Computed values

formula; symmetry; case; theory; remark; result
hexagonal Rb₆CdO₄; #186; -; r2SCAN+rVV10; -; ΔH_f -1.24 eV atom⁻¹
CdInPS; R3m; O on P's site; HSE06; -; "transition level ε(+1/0) measured from the VBM 1.49 eV; transition level ε(+1/0) measured down from the CBM 0.09 eV"
I41/amd NbBO4(110) on P2/c ScNbO4(010); -; -; r2SCAN+rVV10 with HSE06 band edges; -; "valence band offset ΔE_v (positive if lower in ScNbO₄) 0.242 eV; conduction band offset ΔE_c (positive if lower in ScNbO₄) -0.591 eV"
tetragonal zinc germanium diphosphide (ZnGeP₂); #115; at 300 kelvin; r²SCAN; -; "frequency ω at which the normalized cumulative κ_L of 100 nm grains reaches 50% 91 cm^-1; frequency ω at which the normalized cumulative κ_L of 100 nm grains reaches 90% 165 cm^-1"
monoclinic LiBaB₃S₆; #9; p-type carriers; r2SCAN with spin–orbit coupling; -; "maximum power factor divided by relaxation time at 300 K 8.9 ×10¹⁰ W/(m K² s); maximum power factor divided by relaxation time at 600 K 11 ×10¹⁰ W/(m K² s); maximum power factor divided by relaxation time at 900 K 11 ×10¹⁰ W/(m K² s)"
monoclinic SnTe₂S₆; #12; electron transport; HSE06 with spin–orbit coupling; -; "maximum power factor divided by relaxation time at 300 K 5.0 ×10¹⁰ W/(m K² s); maximum power factor divided by relaxation time at 600 K 17 ×10¹⁰ W/(m K² s); maximum power factor divided by relaxation time at 900 K 31 ×10¹⁰ W/(m K² s)"
trigonal BaGd₂Se₃; #164; -; PBEsol; not the ground state; ΔH_f -1.96 eV atom⁻¹
hexagonal NaBrF₂; #194; -; LDA; -; hole effective mass m_h* harmonically averaged over directions 1.248 m_e
monoclinic Cu₂Ni₃Se₈; #12; -; r²SCAN; -; "calculated density 6.44 g/cc; decomposition energy (negative if stable) 44 meV per atom; cohesive energy of the solid 3.47 eV atom⁻¹; N(E_F) 0.40 per eV per atom"
tetragonal SrNi₂GaAl; #119; -; MACE-MPA-0 (machine-learned potential); -; lowest zone-center optical phonon frequency (negative if imaginary) 114.1 cm^-1
monoclinic Na₂Mn(SeO₄)₂·2H₂O; #14; -; PBEsol+DMFT at 600 K, paramagnetic; -; "highest DMFT-calculated instantaneous local moment along the quantization axis 4.87 μ_B; largest long-lived local moment of the paramagnet along a single axis from dynamical mean-field theory 4.86 μ_B; PM-phase electronic gap within DMFT 3.7 eV"
Sc4SnSbO; Cmcm; -; r²SCAN; -; "intensity reflection coefficient at 450 nm 37 %; intensity reflection coefficient at 550 nm 42 %; intensity reflection coefficient at 633 nm 38 %; intensity reflection coefficient at 650 nm 38 %"
orthorhombic SrCaZnSbP; #36; -; r2SCAN with spin–orbit coupling; The undoped crystal's own electrons and holes change the coefficient by 10 μV/K or more up to 10¹⁸ per cm³ at 600 K and up to 10¹⁹ at 900 K, and the second set's often at heavier doping and lower temperature too. Those values hang on the gap, and on giving electrons and holes the same relaxation time. r2SCAN usually makes a gap too narrow. HSE06 gives these bands a gap of 0.61 eV; "relaxation-time-normalized electrical conductivity of the undoped crystal parallel to the c axis at 300 K 0.0022 ×10¹⁸ per Ω m s; relaxation-time-normalized electrical conductivity of the undoped crystal parallel to the c axis at 600 K 0.14 ×10¹⁸ per Ω m s; relaxation-time-normalized electrical conductivity of the undoped crystal parallel to the c axis at 900 K 0.66 ×10¹⁸ per Ω m s"
orthorhombic MgZnTe₂; #31; -; r2SCAN+rVV10; -; ΔH_f -0.77 eV atom⁻¹
orthorhombic Fr₃CsBrCl₃; #38; -; PBEsol; -; "real refractive index (193 nm) 2.070; optical constant k at λ = 193 nm 0.426; isotropically averaged refractive index n(λ → ∞) 1.622"
Ge with an a-Mg₀.₈Al₀.₂O₁.₁ overlayer; -; -; r²SCAN; "a learned potential made the glass; this method failed its lab check"; "insulator mass density ρ 2.866 g/cc; insulator ε_∞ 2.799"
orthorhombic Sr₂CrO₃H; #71; -; SevenNet-l3i5 (machine-learned potential); not the ground state; "polycrystalline shear modulus in the Voigt-Reuss-Hill approximation 65.36 GPa; aggregate Young's modulus Y (VRH) 160.4 GPa; ν_H 0.227; aggregate compressional wave velocity V_P 6.116 km s⁻¹; polycrystalline transverse sound velocity 3.635 km s⁻¹; θ_D^el 506.4 K"
hexagonal Nb₄C₃As; #194; -; r²SCAN; -; "CIELAB lightness L* 82; CIELAB a* 0.00; b* 5; CIE 1976 a,b chroma 5"
orthorhombic Ca₈Cu₃In₄N₅; #71; -; r²SCAN; -; D(E_F) 0.12 per eV per atom
tetragonal LaMoN₂; #123; -; r2SCAN+SOC; -; ΔH_f -1.17 eV atom⁻¹
MoBr6; R-3; at 2 GPa; sX-LDA; -; calculated min. direct gap 0.288 eV
TaNi3 on BeTe(110); -; -; r²SCAN; -; energy per unit interface area 1.16 J m⁻²
tetragonal Ca₂Pt₃GaGe₄; #115; -; r²SCAN; -; "CIELAB lightness L* 76; CIELAB a* 1; b* 2; CIE 1976 a,b chroma 2"
monoclinic Zn₂TeS; #8; -; r2SCAN with spin–orbit coupling; -; "σ/τ in the direction of maximum conductivity at zero doping and T = 900 K 0.00054 ×10¹⁸ per Ω m s; undoped σ/τ along the second-best conducting axis at 900 K 0.00031 ×10¹⁸ per Ω m s; undoped electrical conductivity over relaxation time along the third principal axis at 900 K 0.00028 ×10¹⁸ per Ω m s"